DFT results

Q: What does r²SCAN+rVV10 give for orthorhombic fluorine (space group Cmce)?
A: The formation energy is -0.09 eV/atom.

Task: estimate the r2SCAN result for hexagonal Sr7H12Cl2 (space group P-6).
Answer: formation energy -1.00 eV/atom

Task: estimate the PBEsol result for Tc4GeSi (space group P4/mmm).
Answer: formation energy -0.31 eV/atom

Task: estimate the SOGGA result for tetragonal Sc5Sb4S (space group I4/m).
Answer: formation energy -1.13 eV/atom

Q: What does r²SCAN+D3(BJ)-ATM+SOC give for monoclinic La2GaN3 (space group C2/c)?
A: The formation energy is -1.31 eV/atom.

Task: estimate the r²SCAN+rVV10 result for tetragonal CsMnP (space group P4/nmm).
Answer: formation energy -0.69 eV/atom

Task: estimate the r²SCAN+D4 result for Cd2Re2O7 (space group Fd-3m).
Answer: formation energy -1.59 eV/atom

Task: estimate the r2SCAN result for orthorhombic NaSmGeO4 (space group Pnma).
Answer: formation energy -2.64 eV/atom

Q: What does r2SCAN give for tetragonal Zr4CoIr (space group I422)?
A: The formation energy is -0.45 eV/atom.

Task: estimate the rev-vdW-DF2 result for 1T-vanadium(II) chloride.
Answer: formation energy -1.34 eV/atom
When it is measured, the formation enthalpy is -462 kJ/mol, or -1.6 eV/atom.

Task: estimate the PBEsol result for monoclinic CsHgBrI2 (space group P21/m).
Answer: formation energy -1.06 eV/atom

Task: estimate the vdW-DF3-opt1 result for orthorhombic BePbS2 (space group Pmc21).
Answer: formation energy -0.78 eV/atom

Task: estimate the r2SCAN result for orthorhombic lanthanum cuprate (space group Cmce).
Answer: formation energy -2.85 eV/atom

Task: estimate the r2SCAN result for tetragonal scandium disilicide (space group I41/amd).
Answer: formation energy -0.40 eV/atom

Q: What does r²SCAN+rVV10 give for monoclinic PdIrBr6 (space group C2/m)?
A: The formation energy is -0.30 eV/atom.

Task: estimate the r2SCAN result for Y3PtZn3Ge2 (space group P-62m).
Answer: formation energy -0.89 eV/atom

Q: What does LDA give for tetragonal barium molybdate (space group I41/amd)?
A: The formation energy is -2.83 eV/atom.
Measurements on BaMoO4 (I41/a) find a formation enthalpy of -370 kcal/mol (298 K).

Task: estimate the r²SCAN+rVV10 result for rhombohedral ordered Mg0.2Cd0.8Te (space group R3m).
Answer: formation energy -0.62 eV/atom

Q: What does optB86b-vdW give for orthorhombic InTeI (space group Pmmn)?
A: The formation energy is -0.28 eV/atom.

Q: What does r²SCAN+rVV10 give for rhombohedral Bi3ScS6 (space group R-3)?
A: The formation energy is -0.83 eV/atom.

Q: What does PBEsol give for tetragonal Y4NiCu3 (space group P4/mmm)?
A: The formation energy is -0.25 eV/atom.

Task: estimate the r²SCAN+U result for orthorhombic Mg4V2O9 (space group Ibam).
Answer: formation energy -2.66 eV/atom

Task: estimate the r2SCAN result for orthorhombic La3Rh2Cu2Ge2Si2 (space group Immm).
Answer: formation energy -0.90 eV/atom

Q: What does r²SCAN+U give for triclinic MgCoFe2Ti3(PO4)6 (space group P1)?
A: The formation energy is -2.57 eV/atom.